DFT results

According to r2SCAN, orthorhombic La<sub>2</sub>NiZnGe<sub>4</sub> (space group Amm2, No. 38) has a nearest neighbours (Ni–Ge) of 2.38 Å, a nearest neighbours (Zn–Ge) of 2.42 Å, a nearest neighbours (La–Ge) of 3.22 Å and a nearest neighbours (La–Zn) of 3.28 Å. According to r2SCAN, Mg7Mn (space group P-6m2) has a nearest neighbours (Mg–Mg) of 3.06 Å and a nearest neighbours (Mg–Mn) of 3.07 Å. According to r2SCAN, Mo4O11 (space group Pnma) has a nearest neighbours (Mo–O) of 1.75 Å. According to r2SCAN, Ni6Zn2CN (space group P4/mmm) has a nearest neighbours (Ni–C) of 1.85 Å, a nearest neighbours (Ni–N) of 1.86 Å and a nearest neighbours (Ni–Zn) of 2.63 Å. At the r2SCAN+rVV10 level, monoclinic C<sub>5</sub>H<sub>3</sub>N<sub>3</sub>O<sub>2</sub> (space group P2<sub>1</sub>/c, No. 14) shows a nearest neighbours (H–N) of 1.03 Å, a nearest neighbours (C–H) of 1.08 Å, a nearest neighbours (C–N) of 1.16 Å, a nearest neighbours (C–O) of 1.22 Å and a nearest neighbours (C–C) of 1.37 Å. At the r2SCAN level, orthorhombic La<sub>3</sub>Au<sub>5</sub> (space group Fdd2, No. 43) shows a nearest neighbours (Au–Au) of 2.78 Å and a nearest neighbours (La–Au) of 3.12 Å. According to r2SCAN, Ca2Au2Pb (space group P4/mbm) has a nearest neighbours (Au–Au) of 2.81 Å, a nearest neighbours (Ca–Au) of 3.01 Å and a nearest neighbours (Au–Pb) of 3.21 Å. According to r2SCAN+rVV10, rhombohedral Ca<sub>2</sub>SeI<sub>2</sub> (space group R-3m, No. 166) has a nearest neighbours (Ca–Se) of 3.00 Å and a nearest neighbours (Ca–I) of 3.10 Å. According to r2SCAN, Sr2Pt2GaSn3 (space group Cm) has a nearest neighbours (Pt–Ga) of 2.63 Å, a nearest neighbours (Pt–Sn) of 2.73 Å and a nearest neighbours (Sr–Pt) of 3.16 Å. According to r2SCAN+rVV10, C4H10CdN6OS2 (space group P2/c) has a nearest neighbours (O–H) of 0.98 Å, a nearest neighbours (N–H) of 1.01 Å, a nearest neighbours (C–N) of 1.16 Å, a nearest neighbours (C–S) of 1.73 Å and a nearest neighbours (Cd–C) of 2.22 Å. At the r2SCAN+U level, trigonal CoIrAsO<sub>6</sub> (space group P-31c, No. 163) shows a nearest neighbours (As–O) of 1.85 Å, a nearest neighbours (Ir–O) of 1.95 Å and a nearest neighbours (Co–O) of 2.12 Å. According to r2SCAN, cubic Cs<sub>2</sub>NaAmF<sub>6</sub> (space group Fm-3m, No. 225) has a nearest neighbours (Am–F) of 2.28 Å, a nearest neighbours (Na–F) of 2.31 Å and a nearest neighbours (Cs–F) of 3.24 Å. According to r2SCAN, tetragonal Mg<sub>4</sub>AuGa<sub>3</sub> (space group P4/mmm, No. 123) has a nearest neighbours (Mg–Au) of 2.85 Å and a nearest neighbours (Mg–Ga) of 2.85 Å. According to r2SCAN, CaZrAs2 (space group R3m) has a nearest neighbours (Zr–As) of 2.74 Å and a nearest neighbours (Ca–As) of 2.95 Å. According to r2SCAN, orthorhombic AgIn<sub>3</sub>Sn<sub>2</sub> (space group Cmmm, No. 65) has a nearest neighbours (Ag–Sn) of 2.92 Å, a nearest neighbours (Ag–In) of 3.15 Å and a nearest neighbours (In–Sn) of 3.24 Å. According to r2SCAN, rhombohedral Ca<sub>2</sub>Pt<sub>3</sub>Al (space group R-3m, No. 166) has a nearest neighbours (Pt–Al) of 2.60 Å and a nearest neighbours (Ca–Pt) of 3.01 Å. At the r2SCAN+rVV10 level, tetragonal In<sub>2</sub>GeTe<sub>4</sub> (space group I-4, No. 82) shows a nearest neighbours (In–Te) of 2.81 Å and a nearest neighbours (Ge–Te) of 2.91 Å. According to r2SCAN, tetragonal Mn<sub>5</sub>Ga<sub>2</sub>Si (space group I4/mmm, No. 139) has a nearest neighbours (Mn–Mn) of 2.58 Å, a nearest neighbours (Mn–Si) of 2.58 Å and a nearest neighbours (Mn–Ga) of 2.64 Å. According to r2SCAN+rVV10, monoclinic C<sub>10</sub>H<sub>16</sub>N<sub>10</sub>S<sub>2</sub>Zn (space group C2/c, No. 15) has a nearest neighbours (N–H) of 1.02 Å, a nearest neighbours (C–H) of 1.09 Å, a nearest neighbours (C–N) of 1.18 Å, a nearest neighbours (C–S) of 1.61 Å and a nearest neighbours (Zn–N) of 1.93 Å. At the r2SCAN+rVV10 level, C3H5N4NaO6 (space group P21/c) shows a nearest neighbours (N–H) of 1.03 Å, a nearest neighbours (C–H) of 1.07 Å, a nearest neighbours (O–N) of 1.24 Å and a nearest neighbours (Na–O) of 2.41 Å. According to r2SCAN, VFeAl12 (space group Amm2) has a nearest neighbours (Fe–Al) of 2.40 Å and a nearest neighbours (V–Al) of 2.50 Å. At the r2SCAN level, orthorhombic Ti<sub>3</sub>GaC (space group Pmmn, No. 59) shows a nearest neighbours (Ti–C) of 2.11 Å, a nearest neighbours (Ti–Ti) of 2.71 Å and a nearest neighbours (Ti–Ga) of 2.73 Å. According to r2SCAN, Lu2CoAl3 (space group P63/mmc) has a nearest neighbours (Co–Al) of 2.62 Å and a nearest neighbours (Lu–Al) of 3.05 Å. At the r2SCAN+rVV10 level, hexagonal MoSeS (space group P-6m2, No. 187) shows a nearest neighbours (Mo–S) of 2.42 Å and a nearest neighbours (Mo–Se) of 2.51 Å. At the r2SCAN level, rhombohedral Cs<sub>3</sub>Y<sub>2</sub>(NH<sub>2</sub>)<sub>9</sub> (space group R-3c, No. 167) shows a nearest neighbours (N–H) of 1.01 Å, a nearest neighbours (Y–N) of 2.32 Å and a nearest neighbours (Cs–N) of 3.34 Å. According to r2SCAN+U, monoclinic Tl<sub>2</sub>GaPuBr<sub>6</sub> (space group P2<sub>1</sub>/c, No. 14) has a nearest neighbours (Pu–Br) of 2.87 Å, a nearest neighbours (Ga–Br) of 3.09 Å and a nearest neighbours (Tl–Br) of 3.28 Å. According to r2SCAN+U, Ca4NiCo3Si8O24 (space group P1) has a nearest neighbours (Si–O) of 1.59 Å, a nearest neighbours (Ni–O) of 2.06 Å, a nearest neighbours (Co–O) of 2.07 Å and a nearest neighbours (Ca–O) of 2.33 Å. According to r2SCAN, tetragonal Ba<sub>2</sub>SrCu<sub>2</sub>HgO<sub>6</sub> (space group P4/mmm, No. 123) has a nearest neighbours (Cu–O) of 1.95 Å, a nearest neighbours (Hg–O) of 1.98 Å, a nearest neighbours (Sr–O) of 2.60 Å and a nearest neighbours (Ba–O) of 2.71 Å. At the r2SCAN level, Sr10Mg5WMo4O30 (space group P-1) shows a nearest neighbours (Mo–O) of 1.91 Å, a nearest neighbours (W–O) of 1.92 Å, a nearest neighbours (Mg–O) of 2.05 Å and a nearest neighbours (Sr–O) of 2.61 Å. At the r2SCAN+U level, orthorhombic Mn<sub>2</sub>ZrNbO<sub>8</sub> (space group Cmmm, No. 65) shows a nearest neighbours (Mn–O) of 1.94 Å, a nearest neighbours (Nb–O) of 1.97 Å and a nearest neighbours (Zr–O) of 2.07 Å. At the r2SCAN level, rhombohedral BaSrNF (space group R3m, No. 160) shows a nearest neighbours (Sr–N) of 2.62 Å, a nearest neighbours (Ba–N) of 2.65 Å and a nearest neighbours (Sr–F) of 2.68 Å. At the r2SCAN+rVV10 level, tetragonal K<sub>2</sub>Sc<sub>2</sub>Bi<sub>2</sub>Se (space group I4/mmm, No. 139) shows a nearest neighbours (Sc–Se) of 2.54 Å, a nearest neighbours (Sc–Bi) of 3.20 Å and a nearest neighbours (K–Se) of 3.23 Å.